[PET-OMAD-S (machine-learned potential)] tetragonal In4GaPAs4 [I4mm]: unit cell volume = 428.8 Å³, number of formula units Z = 2, volume per atom = 21.44 Å³
[DFT (PBEsol)] monoclinic La3Pt6Cu2Au [C2/m]: unit-cell volume (Z = 2) = 436.4 Å³, volume per atom = 18.18 Å³